With r²SCAN, we obtain for Mn3Hf2Si4 [P21/c, no. 14] a density of states at the Fermi level with spin-orbit coupling of 0.47 per eV per atom and a cohesive energy including spin-orbit coupling of 5.06 eV per atom. With HSE, we obtain for VBi2O5 [Pbcn, no. 60] a calculated Eg (direct) of 2.26 eV, a mass per unit volume of 8.26 g/cm³ and a formation energy with respect to competing phases of 156 meV atom⁻¹. With HSE, we obtain for orthorhombic perovskite neodymium cobalt oxide an ion-clamped dielectric constant of 5.95, a refr. index of 2.44, a birefringence Δn of 0.030, a sub-bandgap reflectance of 0.175 and an electronic polarizability of 8.01 Å³ per formula unit. With rev-vdW-DF2, we obtain for Pt2Ti2MoWS12 [C2] (on the lattice of Pt2Sn2MoWS12) a calculated energy band gap of 0.00 eV. With r²SCAN, we obtain for AgPt5Pd2 [Pbam, no. 55] an intraband plasma frequency of 4.26 eV, a vF,rms of 2.69 ×10⁵ m/s, an interconnect figure of merit ρλ of 8.90 ×10⁻¹⁶ Ω m², a minimum unscreened plasma frequency of 4.05 eV, a Drude plasma energy (maximum over directions) of 4.52 eV and a product of resistivity and electron mean free path along the most favourable axis of 7.77 ×10⁻¹⁶ Ω m². With Meep, on r2SCAN, we obtain for Sc4ZrAu5 [P4/m] (gap: HSE06, wavelength: 248, period: 100, width: 30, height: 150) a wire-grid polarisation extinction ratio for 248 nm light of 34.1 dB and a wire grid polarizer transmission (248 nm) of 44 %. With r²SCAN, we obtain for ZnRh2Ir [Cmmm, no. 65] (remark: without LO-TO splitting) a maximum zone-center phonon frequency (no LO-TO splitting) of 246 1/cm. With r2SCAN with HSE06 band edges, we obtain for Zr_{Sc} in zircon-type scandium(III) phosphate (remark: further charges may be stable) a number of unpaired electrons in the +1 charge state of 0.00 and a number of unpaired electrons in the 0 charge state of 1. Calculations on GaZnMg14 [Amm2, no. 38] with r²SCAN yield a worst-axis ρ0λ of 14.3 ×10⁻¹⁶ Ω m². With r2SCAN with HSE06 band edges, we obtain for v_{N} in w-aluminium nitride a ZPL energy for hole capture by the 0 charge state of 4.27 eV, a structural relaxation energy after a defect of charge 0 captures a hole of 0.94 eV, an average phonon energy for hole capture in charge state 0 of 67 meV, a lower-bound estimate of the Huang–Rhys parameter S for hole trapping in charge state 0 of 14.2, a classical barrier ΔEb for non-radiative hole capture in the 0 charge state of 2.92 eV and a PL peak position for radiative hole capture by the 0 charge state of 3.32 eV. With MACE-MPA-0 (machine-learned potential), we obtain for Ag3SiTe4 [Pmn21, no. 31] a lowest zone-center optical phonon frequency (negative if imaginary) of 24.88 1/cm. Calculations on FeV3Hf2 [R-3m, no. 166] with r²SCAN yield a density of states at the Fermi level with spin-orbit coupling of 0.95 per eV per atom and a cohesive energy including spin-orbit coupling of 5.19 eV per atom. With HSE, we obtain for Nb2Ta2CN2 [Imm2] a calculated energy band gap of 0.00 eV. With r2SCAN + spin-orbit coupling, we obtain for TaSeO5 [P1] a valence-band spin-splitting energy of 0.00 meV and a spin-orbit-induced spin splitting in the conduction band of 86 meV. With r2SCAN shifted to the HSE06 gap, we obtain for ZrCu2Se2S [C2/m, no. 12] a refractive index in the long-wavelength limit of 3.12, an ion-clamped dielectric constant of 9.71, a real part of the complex refractive index at 589 nm of 3.82, a long-wavelength birefringence of 0.093, a refractive-index anisotropy at 589 nm of 0.357 and an optical absorption edge at 1 μm⁻¹ (direct transitions only) of 1.44 eV. Calculations on BiSc2N [P4/nmm, no. 129] with r²SCAN yield a density of states at the Fermi level with spin-orbit coupling of 0.10 per eV per atom.